Computed values

crystal	space group	theory	result
Sc3SbS	C2/c	r²SCAN	unit-cell volume 874.0 Å³; number of atoms in the cell 40; volume per atom 21.85 Å³
Ge2HfN4	Cc	PBEsol	unit-cell volume 327.4 Å³; number of formula units Z 4; volume per atom 11.69 Å³
B7NP6	I-4m2	r²SCAN	unit-cell volume (28 atoms) 302.9 Å³
BaTm2CuO5	Pnma	PBE0	unit-cell volume 473.4 Å³; number of formula units Z 4; volume per atom 13.15 Å³
NaTl2CdCl5	Cmc21	r2SCAN+rVV10	unit-cell volume 971.3 Å³; number of formula units Z 4
Ti3Nb3Al2C4	P3m1	PBEsol	unit-cell volume 154.0 Å³; number of atoms in the cell 12
CaRuN	P42/mmc	SCAN+rVV10	unit-cell volume (Z = 2) 93.92 Å³
LaCoCu	P21/c	r²SCAN	unit-cell volume (Z = 4) 228.7 Å³
CuZr3N	Pmmm	GAM	unit-cell volume (Z = 1) 88.50 Å³
Fe2PtMn9	P4/mmm	MACE-MPA-0 (machine-learned potential)	unit-cell volume (12 atoms) 141.4 Å³
IrCuAl2	P63mc	optB88-vdW	unit-cell volume 120.3 Å³; number of atoms in the cell 8
As2SeS2	R-3m	HSE06+D3	unit-cell volume (hexagonal axes) 301.2 Å³; number of atoms in the cell 15
CaInF6	Fm-3m	SCAN+rVV10	unit-cell volume 636.8 Å³; number of atoms in the cell 32
bcc rubidium	-	r2SCAN, at 300 K with vibrations	unit-cell volume 200.1 Å³; number of atoms in the cell 2
rutile iridium oxide	-	PBEsol	unit-cell volume 63.65 Å³; number of atoms in the cell 6
Ge2Te5	C2/m	HSE06	unit-cell volume 461.3 Å³; number of formula units Z 2